Simulation summary

| formula | symmetry | method | result |
|---|---|---|---|
| rhombohedral Ba-Ir-Al-Ga compound Ba8Ir4AlGa3 | R3m, No. 160 | DFT-PBEsol | unit cell volume (hexagonal axes) 1698 Å³; number of atoms in the cell 48 |
| hexagonal SiC | P-6m2, No. 187 | DFT-PBE | cell volume (Z = 1) 18.36 Å³; volume per atom 9.180 Å³ |
| tetragonal cadmium mercury zinc telluride (CdHg2ZnTe4) | P-4m2, No. 115 | DFT-PBEsol | volume of the unit cell (8 atoms) 261.5 Å³ |
| Al | - | DFT-PBE | volume of the conventional unit cell (4 atoms) 65.90 Å³ |
| Zn2Mn2Nb2O9 | P-3c1 | r2SCAN+U | volume of the conventional unit cell (Z = 2) 341.7 Å³ |
| orthorhombic yttrium silicide (YSi3) | Cmcm, No. 63 | hybrid DFT (HSE06) | unit-cell volume 300.6 Å³; number of formula units Z 4; volume per atom 18.79 Å³ |
| trigonal Ca3SiS | P3m1, No. 156 | r2SCAN+SOC | volume of the conventional unit cell (Z = 1) 142.3 Å³ |
| cubic mercury scandium sulfide (HgSc2S4) | Fd-3m, No. 227 | DFT (r2SCAN) | unit-cell volume 1257 Å³; number of formula units Z 8; volume per atom 22.44 Å³ |
| CdSe | Fm-3m | MS2 | conventional cell volume (8 atoms) 181.8 Å³ |
| beta′-Mg9Si5 | - | DFT (r2SCAN) | unit cell volume (28 atoms) 542.6 Å³ |
| monoclinic titanium cobalt nickel germanide (TiCoNi2Ge4) | Pm, No. 6 | WC | unit cell volume (8 atoms) 111.9 Å³ |
| monoclinic lanthanum hafnium zirconium germanide (La2HfZrGe2) | C2/m, No. 12 | HSE12s | volume of the unit cell 307.5 Å³; number of atoms in the cell 12 |